First-principles data

According to r²SCAN, the (101̄0) face of K₄P₂O₇ (potassium pyrophosphate) (space group P6₃/mmc, hexagonal) (top layer half a layer of K, then 4 O, from the bulk band edges) has a surface EA of -0.11 eV.

According to HSE, Ba₂CaScSb₂ (space group P4̄m2, tetragonal) (remark: without LO-TO splitting) has a highest optical phonon frequency at Γ of 217 cm⁻¹.

At the r²SCAN+rVV10 level, K₃SbS₄ (potassium thioantimonate) (space group I4̄3m, cubic) shows a pressure derivative of the band gap of 28.4 meV/GPa, a calculated bandgap volume deformation potential αV of -0.56 eV, a calculated hydrostatic deformation potential of the lowest direct gap (dE/d ln V) of 0.67 eV and an inverse volume compressibility of 19.9 GPa.

According to r²SCAN+U, Ba₃Fe₂HfO₈ (space group P3̄m1, trigonal) (remark: has imaginary modes; without LO-TO splitting) has a highest optical phonon frequency at Γ of 802 cm⁻¹.

According to r²SCAN+U, Ti₂VO₆ (space group P4₂/mnm, tetragonal) has a Vzz at the Ti nucleus of 1.96 ×10²¹ V/m², an EFG asymmetry (Ti) of 0.14, an unsigned quadrupole coupling constant (QCC) of Ti of 11.7 MHz, a maximum titanium nuclear quadrupole resonance (NQR) frequency of 2.51 MHz, a Vzz at the V nucleus of 8.54 ×10²¹ V/m² and an EFG asymmetry (V) of 0.02.

At the r²SCAN level, W₂Co₃Pt₄ (space group C2/m, monoclinic) shows an elastic stiffness constant C46 of 21.7 GPa.

According to r²SCAN+rVV10, Ca₅Bi₃ (space group P6₃/mcm, hexagonal) has a d(log moment)/d(log volume) of -0.23 and an inverse volume compressibility of 35.4 GPa.

At the r²SCAN level, LaMgPd (space group Pnma) shows an elastic stiffness constant C11 of 82.9 GPa, an elastic stiffness constant C12 of 59.4 GPa, an elastic stiffness constant C13 of 42.0 GPa, an elastic stiffness constant C22 of 79.0 GPa, an elastic stiffness constant C23 of 60.7 GPa and an elastic stiffness constant C33 of 82.0 GPa.

According to HSE, Mg4IrPtAl2 (space group P-6m2) (remark: doubtful: it includes the strain energy of another functional's geometry) has an E_form of -0.70 eV/atom.

According to r²SCAN, Nd₂(C₂O₄)(HPO₃)₂·4H₂O (space group P1̄, triclinic) has an elastic stiffness constant C24 of 7.2 GPa, an elastic stiffness constant C25 of 4.1 GPa, an elastic stiffness constant C26 of -12.9 GPa, an elastic stiffness constant C34 of 5.3 GPa, an elastic stiffness constant C35 of 12.1 GPa and an elastic stiffness constant C36 of -3.5 GPa.

According to HSE, C7H16N2O4 (space group P21) has a calculated band gap of 6.40 eV.

According to a photodiode's simulation (drift-diffusion, with HSE06's gap and AMSET on r²SCAN's bands), Li8TiS6 (space group P63cm) has a photodetector bandwidth of 0.31 GHz, a bandwidth-efficiency product (BEP) of 0.31 GHz, a photocurrent density at saturation of 13.4 A/cm² and a quantum efficiency under 193 nm illumination of 100 %.

According to r²SCAN+rVV10, La₃MoAs₅ (space group P2₁/c, monoclinic) has a mass density of 6.42 g/cm3, a formation energy with respect to competing phases of 84 meV/atom, a cohesion energy of 5.01 eV/atom and a density of states at the Fermi energy of 0.17 per eV per atom.

According to r²SCAN+rVV10, Y₆Bi₃SbAs₂ (space group C2/m, monoclinic) has a calculated band gap including spin-orbit coupling of 0.00 eV.

According to r²SCAN+rVV10, Ba₄Ag₃Ge₂₀ (space group Pm3̄n, cubic) has an energy of cohesion of 4.00 eV/atom.

According to r²SCAN, TiMo₈ (space group C2/m, monoclinic) has an elastic stiffness constant C11 of 382 GPa, an elastic stiffness constant C12 of 182 GPa, an elastic stiffness constant C13 of 197 GPa, an elastic stiffness constant C22 of 394 GPa, an elastic stiffness constant C23 of 185 GPa and an elastic stiffness constant C33 of 378 GPa.

At the GGA-PBEsol level, CsCN (cesium cyanide) (space group Pmmn, orthorhombic) shows a calculated Eg (direct) of 5.128 eV.

At the r²SCAN level, Ti2Co3In (space group P4/mmm) shows a volume-normalised absorption cross-section of a small spherical particle in water over 400–700 nm of 7.9 μm²/μm³ and a volume-normalised absorption cross-section of a small spherical particle in water over 700–1350 nm of 3.3 μm²/μm³.

According to HSE06@PBE, a (100)-oriented Cd₆S₅Te surface (space group C2, monoclinic) (6.3 Å thick film) has a calculated band gap of 2.29 eV.

According to r²SCAN with HSE06 band edges, a Zn vacancy defect in AgZnVO₄ (space group I4̄, tetragonal) (in equilibrium with the host's decomposition products) (remark: further charges may be stable) has a defect formation energy at the valence band maximum (q = -1) of 3.77 eV and a defect formation energy at the valence band maximum (q = -2) of 5.81 eV.

According to r²SCAN+rVV10, TlIn₂PaSe₄ (space group P2/m, monoclinic) has a N(EF) with SOC of 0.41 per eV per atom.

At the r²SCAN+SOC level, Ti2Pt2GaBi (space group I-42d) shows a hole-band spin splitting of 0.00 meV and a SOC-induced conduction-band spin splitting of 0.00 meV.

At the r²SCAN+rVV10 shifted to the HSE06 gap level, K2NpGeTe4 (space group P2/m) shows a long-wavelength refractive index of 2.97, a high-frequency dielectric constant ε∞ of 8.83, a real part of the complex refractive index at 589 nm of 3.38, a birefringence in the long-wavelength limit of 0.572, a birefringence at 589 nm of 0.813 and a photon energy at which the direct absorption coefficient reaches 1 μm⁻¹ of 1.04 eV.

At the r²SCAN+rVV10 level, tetragonal MgSiAs₂(001) on a tetragonal CdSnP₂(100) substrate (remark: not checked against measurements) shows a VBO (MgSiAs₂ relative to CdSnP₂) of 0.01 eV and a CBO (MgSiAs₂ relative to CdSnP₂) of 0.62 eV.